Task: estimate the DFT-r2SCAN result for In₇P₆As in R3m.
Answer: cell volume V (hexagonal axes) 1098 Å³, number of atoms in the cell 42 and volume per atom 26.14 Å³

Q: What does DFT-PBEsol give for half-Heusler MnIrSn?
A: The volume of the unit cell is 222.4 Å³, the number of formula units Z is 4 and the volume per atom is 18.53 Å³.

Task: estimate the HSEsol result for PbPd₃O₄ in Imma.
Answer: cell volume 421.4 Å³ and number of atoms in the cell 32

Task: estimate the DFT-r2SCAN result for LaBiAl2O6 in I-42m.
Answer: cell volume V (20 atoms) 215.4 Å³

Q: What does DFT-r2SCAN give for U₂Co₃Si in P6₃/mmc?
A: The unit cell volume (Z = 2) is 168.8 Å³ and the volume per atom is 14.07 Å³.

Q: What does PET-MAD-S 1.6 (machine-learned potential) give for Pb₂Ge₃Se₅ in R3̄m?
A: The unit cell volume (hexagonal axes) is 757.8 Å³ and the number of atoms in the cell is 30.

Q: What does DFT (LDA) give for Pd (palladium) in Fm3̄m?
A: The unit cell volume (4 atoms) is 56.64 Å³.

Q: What does r2SCAN+rVV10 give for Ba4RhAsI2 in P2/m?
A: The unit cell volume is 312.9 Å³ and the number of formula units Z is 1.